tetragonal CaPbTeS in P4/mmm | MACE-MPA-0 (machine-learned potential) | volume of the conventional unit cell: 121.0 Å³ | number of formula units Z: 1
tetragonal TmFe₂B₂ in I4/mmm, tetragonal | r2SCAN | unit cell volume (Z = 2): 112.0 Å³
triclinic Ag<sub>3</sub>Ga<sub>2</sub>AlSeS<sub>5</sub> in P1 | r2SCAN | cell volume: 525.4 Å³ | number of formula units Z: 2 | volume per atom: 21.89 Å³
hexagonal Nb<sub>4</sub>B<sub>2</sub>SnSe in P-6m2 | MACE-MPA-0 (machine-learned potential) | unit-cell volume (Z = 1): 125.8 Å³
tetragonal Zn₂AsBr in P4̄m2, tetragonal | PET-OMAD-S (machine-learned potential) | cell volume V (Z = 1): 97.24 Å³ | volume per atom: 24.31 Å³
Cu2GaAl2 in P-3m1 | r2SCAN | conventional cell volume (5 atoms): 72.96 Å³
orthorhombic Lu<sub>4</sub>CO<sub>3</sub> in Cmmm | MACE-MPA-0 (machine-learned potential) | unit cell volume: 214.1 Å³ | number of formula units Z: 2
monoclinic Rb<sub>3</sub>TlO<sub>3</sub> in P2<sub>1</sub>/c | r2SCAN | unit cell volume: 641.5 Å³ | number of formula units Z: 4 | volume per atom: 22.91 Å³
hexagonal TaCrGe in P-62m | PBEsol | conventional cell volume: 128.1 Å³ | number of formula units Z: 3 | volume per atom: 14.23 Å³
tetragonal SrPt<sub>2</sub>GaGe in P4/nmm | r2SCAN | unit-cell volume: 197.1 Å³ | number of atoms in the cell: 10 | volume per atom: 19.71 Å³
monoclinic Li<sub>3</sub>SbNi<sub>2</sub>O<sub>6</sub> in C2/m | PBE+U | cell volume: 231.1 Å³ | number of atoms in the cell: 24
Bi2O2(TeO3) in Aem2 | r2SCANh | unit cell volume (64 atoms): 1067 Å³